DFT results

At the ensemble Monte Carlo (on r²SCAN's valleys corrected by HSE06) level, In3AlP4 (No. 215) shows a fall of the electrons' velocity between the field of its maximum and twice that field of 30 %, a maximum drift velocity of electrons of 1.85 10⁷ cm/s, a field at which electrons reach 90% of their maximum velocity of 14 kV/cm, an electron mobility along the field by Monte Carlo of 2200 cm²/(V s), a field at the electrons' peak velocity of 21 kV/cm and a mean energy of electrons at 100 kV/cm of 0.540 eV.